DFT results

Ba2ZrVO6 (P4/mmm) by DFT-PBE → unit cell volume (10 atoms) 137.5 Å³
AlB2-type YB2 (P6/mmm) by DFT-PBE → unit cell volume 36.15 Å³, number of atoms in the cell 3